DFT results

Calculations on Zn12SnSi5O24 in No. 1 with r2SCANh yield a computed band gap of 4.02 eV.